Calculated properties

Within r²SCAN + spin-orbit coupling, hole transport in 2H-WS$_{2}$ (remark: The undoped crystal's own electrons and holes change the coefficient by 10 μV/K or more up to 10¹⁸ per cm³ at 900 K, and the second set's often at heavier doping and lower temperature too. Those values hang on the gap, and on giving electrons and holes the same relaxation time. r2SCAN usually makes a gap too narrow. HSE06 gives these bands a gap of 1.51 eV) is found to have a highest power factor over relaxation time (300 K) of 3.6 ×10¹⁰ W/(m K² s), a highest power factor over relaxation time (600 K) of 12 ×10¹⁰ W/(m K² s) and a highest power factor over relaxation time (900 K) of 24 ×10¹⁰ W/(m K² s). Hole carriers in Hg$_2$Ge$_2$AsP$_3$ [C2] was studied in HSE06 + spin-orbit coupling, where its highest power factor over relaxation time (300 K) equals 7.4 ×10¹⁰ W/(m K² s), its highest power factor over relaxation time (600 K) equals 27 ×10¹⁰ W/(m K² s) and its highest power factor over relaxation time (900 K) equals 52 ×10¹⁰ W/(m K² s). Hole transport in Ga2 Te5 [#9] was studied in r²SCAN + spin-orbit coupling (remark: The undoped crystal's own electrons and holes change the coefficient by 10 μV/K or more up to 10¹⁹ per cm³ at 900 K, and the second set's often at heavier doping and lower temperature too. Those values hang on the gap, and on giving electrons and holes the same relaxation time. r2SCAN usually makes a gap too narrow. HSE06 gives these bands a gap of 1.11 eV), where its highest power factor over relaxation time (300 K) equals 22 ×10¹⁰ W/(m K² s), its highest power factor over relaxation time (600 K) equals 35 ×10¹⁰ W/(m K² s) and its highest power factor over relaxation time (900 K) equals 43 ×10¹⁰ W/(m K² s). Within r²SCAN + spin-orbit coupling, holes in K3ErV2O8 [P-3m1] is found to have a highest power factor over relaxation time (300 K) of 24 ×10¹⁰ W/(m K² s), a highest power factor over relaxation time (600 K) of 30 ×10¹⁰ W/(m K² s) and a highest power factor over relaxation time (900 K) of 31 ×10¹⁰ W/(m K² s). Free carriers (electrons) in Ba1 O1 S1 Zn1 [#63] was studied in HSE06 + spin-orbit coupling, where its highest power factor over relaxation time (300 K) equals 3.4 ×10¹⁰ W/(m K² s), its highest power factor over relaxation time (600 K) equals 12 ×10¹⁰ W/(m K² s) and its highest power factor over relaxation time (900 K) equals 23 ×10¹⁰ W/(m K² s). Hole transport in O2 Sb2 Sr2 Te3 [#12] was studied in r²SCAN + spin-orbit coupling (remark: The undoped crystal's own electrons and holes change the coefficient by 10 μV/K or more up to 10¹⁹ per cm³ at 600 K and up to 10¹⁹ at 900 K, and the second set's often at heavier doping and lower temperature too. Those values hang on the gap, and on giving electrons and holes the same relaxation time. r2SCAN usually makes a gap too narrow. HSE06 gives these bands a gap of 0.53 eV), where its highest power factor over relaxation time (with a coefficient of at least 100 microvolt per K, 300 K) equals 4.9 ×10¹⁰ W/(m K² s). Within HSE06 + spin-orbit coupling, free carriers (electrons) in rock-salt SnTe is found to have a highest power factor over relaxation time (with a coefficient of at least 100 microvolt per K, 300 K) of 15 ×10¹⁰ W/(m K² s). Within HSE06 + spin-orbit coupling, free carriers (electrons) in Ca1 N2 O1 W1 [#1] is found to have a highest power factor over relaxation time (with a coefficient of at least 100 microvolt per K, 300 K) of 9.2 ×10¹⁰ W/(m K² s). Free carriers (electrons) in Mg1 O3 Zn2 [#71] was studied in HSE06 + spin-orbit coupling, where its highest power factor over relaxation time (300 K) equals 2.2 ×10¹⁰ W/(m K² s), its highest power factor over relaxation time (600 K) equals 6.0 ×10¹⁰ W/(m K² s) and its highest power factor over relaxation time (900 K) equals 11 ×10¹⁰ W/(m K² s). Within HSE06 + spin-orbit coupling, hole transport in ordered Hg$_{0.5}$Zn$_{0.5}$Se$_{0.5}$S$_{0.5}$ [#160] is found to have a highest power factor over relaxation time (with a coefficient of at least 100 microvolt per K, 300 K) of 8.9 ×10¹⁰ W/(m K² s). Within r²SCAN + spin-orbit coupling, free carriers (electrons) in Al2 Ba1 Se2 Te2 [#66] is found to have a highest power factor over relaxation time (with a coefficient of at least 100 microvolt per K, 300 K) of 2.7 ×10¹⁰ W/(m K² s), a highest power factor over relaxation time (with a coefficient of at least 100 microvolt per K, 600 K) of 8.0 ×10¹⁰ W/(m K² s) and a highest power factor over relaxation time (with a coefficient of at least 100 microvolt per K, 900 K) of 22 ×10¹⁰ W/(m K² s). Within HSE06 + spin-orbit coupling, electrons in HgBeSe2 [I-42d] is found to have a highest power factor over relaxation time (300 K) of 1.6 ×10¹⁰ W/(m K² s), a highest power factor over relaxation time (600 K) of 4.3 ×10¹⁰ W/(m K² s) and a highest power factor over relaxation time (900 K) of 8.5 ×10¹⁰ W/(m K² s). Within r²SCAN + spin-orbit coupling, holes in ZnIn2SeS3 [P1] is found to have a highest power factor over relaxation time (with a coefficient of at least 100 microvolt per K, 300 K) of 8.5 ×10¹⁰ W/(m K² s). Holes in SrNH [Pnma] was studied in r²SCAN + spin-orbit coupling, where its highest power factor over relaxation time (300 K) equals 13 ×10¹⁰ W/(m K² s), its highest power factor over relaxation time (600 K) equals 40 ×10¹⁰ W/(m K² s) and its highest power factor over relaxation time (900 K) equals 62 ×10¹⁰ W/(m K² s). Within HSE06 + spin-orbit coupling, hole transport in YAB (YAl$_{3}$(BO$_{3}$)$_{4}$) (remark: The holes are so heavy that they may hop rather than move in bands, which the calculation assumes) is found to have a highest power factor over relaxation time (300 K) of 3.4 ×10¹⁰ W/(m K² s), a highest power factor over relaxation time (600 K) of 6.7 ×10¹⁰ W/(m K² s) and a highest power factor over relaxation time (900 K) of 11 ×10¹⁰ W/(m K² s). Within r²SCAN + spin-orbit coupling, free carriers (electrons) in Ag1 Au1 Ba1 Si1 Te4 [#5] (remark: The undoped crystal's own electrons and holes change the coefficient by 10 μV/K or more up to 10¹⁸ per cm³ at 300 K, up to 10¹⁹ at 600 K and up to 10²⁰ at 900 K, and the second set's often at heavier doping and lower temperature too. Those values, of which some even have their sign reversed, hang on the gap, and on giving electrons and holes the same relaxation time. r2SCAN usually makes a gap too narrow. HSE06 gives these bands a gap of 0.44 eV) is found to have a highest power factor over relaxation time (300 K) of 4.4 ×10¹⁰ W/(m K² s), a highest power factor over relaxation time (600 K) of 11 ×10¹⁰ W/(m K² s) and a highest power factor over relaxation time (900 K) of 17 ×10¹⁰ W/(m K² s).